With PBEsol+D3(BJ), we obtain for the (11-20) surface of Zn2AsBr (R3m) (6.1 Å film) a γ_surf of 0.55 J/m².
With DFT (r2SCAN), we obtain for the (001) surface of Sc2Au3 (I4/mmm) a γ_surf of 1.41 J/m².
With DFT (r2SCAN), we obtain for an AlY2Si2(0 1 0) slab (Immm) a γ_surf of 1.19 J/m².
With DFT (r2SCAN), we obtain for an Al2Pd2Si(11-20) slab (P-3m1) a γ_surf of 1.16 J/m².
With r²SCAN+rVV10, we obtain for a TiSrO3(0 1 0) slab (Cmcm) a γ_surf of 0.88 J/m².
With DFT (r2SCAN), we obtain for a rhombohedral AlSmO3(10-14) slab a γ_surf of 1.55 J/m².
Calculations on the (0001) surface of Pa3O6Cl (R-3m) with DFT-PBE yield a γ_surf of 0.33 J/m².
With DFT (r2SCAN), we obtain for the (110) surface of LuPt2In (Fm-3m) a γ_surf of 1.13 J/m².